Calculated properties

crystal & symmetry & functional & volume [Å³/atom] \\
\hline
orthorhombic Ag₅SbSe₄ & No. 71 & r2SCAN & 24 \\